Al1 Ga1 Ni1 Ru1 [Pmmm, no. 47], Si<sub>Al</sub> center, 1 in 8 by optB88-vdW → N(E) within ~0.4 eV of E<sub>F</sub> 0.368 states/eV per atom
As2 Fe1 Zr6 [P-62m, no. 189], P<sub>As</sub> center, 1 in 6 by DFT-PBEsol → N(E) within ~0.4 eV of E<sub>F</sub> 0.887 states/eV per atom
Bi1 Te2 Y3 [C2/m, no. 12], La<sub>Y</sub> center (site 2 of 2), 1 in 15 by BEEF-vdW → N(E) within ~0.4 eV of E<sub>F</sub> 0.481 states/eV per atom
Hf1 N3 Nb1 Ta1 [P3m1, no. 156], V<sub>Ta</sub><sup>0</sup> center (site 2 of 2), 48-atom cell by r2SCAN+SOC → N(E) within ~0.4 eV of E<sub>F</sub> 0.273 states/eV per atom
Ce1 P4 Rh4 Y3 [C2, no. 5], +2% biaxial strain in the (001) plane by hybrid DFT (HSE06) (remark: doubtful: the average over energy may be far from the value at the Fermi level itself, and can even change the other way) → N(E) within ~0.4 eV of E<sub>F</sub> 0.423 states/eV per atom
C2 N4 Nb3 Zr3 [P4mm, no. 99] by r2SCAN+rVV10 → N(E) within ~0.4 eV of E<sub>F</sub> 0.345 states/eV per atom
N2 O3 Zr8 [C2/m, no. 12], Hf<sub>Zr</sub> center (next to 1 N and 3 O), 1 in 16 by DFT (r2SCAN) → N(E) within ~0.4 eV of E<sub>F</sub> 0.396 states/eV per atom
Ni10 Sn3 [P6<sub>3</sub>/m, no. 176], In<sub>Sn</sub> center, 1 in 6 by DFT-PBEsol → N(E) within ~0.4 eV of E<sub>F</sub> 1.207 states/eV per atom
Al2 Cr2 V3 [R-3m, no. 166], Al<sub>V</sub><sup>0</sup> center (next to 6 Al, 4 Cr and 4 V), 28-atom cell by DFT-PBEsol → N(E) within ~0.4 eV of E<sub>F</sub> 0.880 states/eV per atom, spin polarization near the Fermi level 2.13 %, net spin magnetisation per cell 5.519 μB, largest local spin magnetic moment μ<sub>spin</sub> 1.163 μB
C2 N5 Nb6 W1 [P1, no. 1], V<sub>Nb</sub><sup>0</sup> center (site 1 of 6), 28-atom cell by hybrid DFT (HSE06) → N(E) within ~0.4 eV of E<sub>F</sub> 0.216 states/eV per atom
Ca1 Fe1 Ge1 O6 Sr1 [P4<sub>2</sub>/mmc, no. 131] by DFT (r2SCAN) → N(E) within ~0.4 eV of E<sub>F</sub> 0.126 states/eV per atom, spin polarization near the Fermi level 61.04 %, largest local spin magnetic moment μ<sub>spin</sub> 3.421 μB, configurational energy (F-43m ordering taken as zero) -10.53 meV atom⁻¹
Ge1 Si2 Sn1 [Imm2, no. 44], Bi<sub>Sn</sub> center, 1 in 8 by hybrid DFT (HSE06) → N(E) within ~0.4 eV of E<sub>F</sub> 0.151 states/eV per atom
Fe4 Ni1 Pt1 [P6/mmm, no. 191] by r2SCAN-L → N(E) within ~0.4 eV of E<sub>F</sub> 1.242 states/eV per atom, spin polarization near the Fermi level 1.55 %, largest local spin magnetic moment μ<sub>spin</sub> 2.128 μB
Au3 Ba1 Pt2 [P6/mmm, no. 191] by LDA (VWN) (remark: doubtful) → N(E) within ~0.4 eV of E<sub>F</sub> 0.410 states/eV per atom
Ca1 Mg1 Sr14 [P4/mmm, no. 123], V<sub>Sr</sub><sup>0</sup> center (site 2 of 5), 32-atom cell by DFT (r2SCAN) → N(E) within ~0.4 eV of E<sub>F</sub> 1.220 states/eV per atom
ScMn4Al8 [I4/mmm] by DFT-PBEsol → N(E) within ~0.4 eV of E<sub>F</sub> 0.669 states/eV per atom
Al2 Cu1 Pt1 [Fm-3m, no. 225], V<sub>Pt</sub><sup>0</sup> center, 32-atom cell by DFT-PBEsol → N(E) within ~0.4 eV of E<sub>F</sub> 0.237 states/eV per atom
Al1 C1 Ti1 Y2 [P4/mmm, no. 123] by DFT-PBEsol → N(E) within ~0.4 eV of E<sub>F</sub> 0.769 states/eV per atom, isotropic shear modulus μ (Hill approximation) 74.22 GPa, VRH-averaged elastic modulus E 179.0 GPa, highest Gamma-point phonon wavenumber of the calculated cell 519.3 cm-1, VRH Poisson's ratio 0.206, longitudinal wave speed c<sub>L</sub> in a polycrystal 6.687 km/s
La1 Ru2 Y1 Zn1 [Imm2, no. 44], Ru<sub>La</sub><sup>0</sup> center, 30-atom cell by DFT-PBEsol → N(E) within ~0.4 eV of E<sub>F</sub> 0.789 states/eV per atom
orthorhombic SrMoO<sub>3</sub>, +0.8% biaxial strain in the (001) plane by HSE03 → N(E) within ~0.4 eV of E<sub>F</sub> 0.327 states/eV per atom, strain energy 1.487 meV atom⁻¹, average in-plane normal stress (+ tensile, − compressive) 2.429 GPa
ZrCuGaGe [P4/nmm], neutral H interstitial, 32-atom cell by HSE12 → N(E) within ~0.4 eV of E<sub>F</sub> 0.337 states/eV per atom
Al2 Co1 Hf1 [P4/mmm, no. 123], Co<sub>i</sub><sup>0</sup> center, 32-atom cell by DFT-PBEsol → N(E) within ~0.4 eV of E<sub>F</sub> 0.639 states/eV per atom, spin polarization near the Fermi level -4.42 %, largest local spin magnetic moment μ<sub>spin</sub> 0.416 μB
Au3 Zn1 [Pm-3m, no. 221] by DFT-PBEsol → N(E) within ~0.4 eV of E<sub>F</sub> 0.333 states/eV per atom
Hf5 Te4 [I4/m, no. 87], Cl<sub>Te</sub> center, 1 in 12 by DFT-PBEsol → N(E) within ~0.4 eV of E<sub>F</sub> 0.526 states/eV per atom
Al1 Mo2 W1 [P4<sub>2</sub>/mmc, no. 131] by WC → N(E) within ~0.4 eV of E<sub>F</sub> 0.428 states/eV per atom
Mo5 Ta6 W1 [Immm, no. 71], Sc<sub>Ta</sub> center (next to 7 Mo and 1 W), 16.7% Sc by r2SCAN+SOC → N(E) within ~0.4 eV of E<sub>F</sub> 0.945 states/eV per atom
Be3 Cd1 Cu3 S7 [R3m, no. 160] by BEEF-vdW → N(E) within ~0.4 eV of E<sub>F</sub> 0.461 states/eV per atom
Ba1 Se2 Te1 [P4mm, no. 99], Bi<sub>Se</sub> center, 12.5% Bi by PBEsol+D3(BJ) (remark: doubtful) → N(E) within ~0.4 eV of E<sub>F</sub> 0.291 states/eV per atom
Sc4SiGe3 [Cm] by rSCAN → N(E) within ~0.4 eV of E<sub>F</sub> 0.481 states/eV per atom
Ca2Pt3ZnSi4 [C222], Ga substituting for Si (site 1 of 3), 1 in 12 by hybrid DFT (HSE06) → N(E) within ~0.4 eV of E<sub>F</sub> 0.328 states/eV per atom
Ge3 Ti5 [P6<sub>3</sub>/mcm, no. 193], substitutional vanadium impurity at the Ge site, 1 in 12 by DFT-PBEsol → N(E) within ~0.4 eV of E<sub>F</sub> 0.821 states/eV per atom
SrRh6As4 [P-6m2], neutral C interstitial, 33-atom cell by DFT (r2SCAN) → N(E) within ~0.4 eV of E<sub>F</sub> 0.463 states/eV per atom